First-principles data

r²SCAN gives In4NAs3 (Pmm2, No. 25) (biaxial ε∥ = +1.5%, (001) plane) a longest distance from In to its first shell of neighbours of 2.615 Å and a strain normal to the (001) plane of -1.838 %.